Calculated properties

LaCoIn2Te in P4/mmm
functional: r2SCAN+rVV10
states at the Fermi level: 0.19 per eV per atom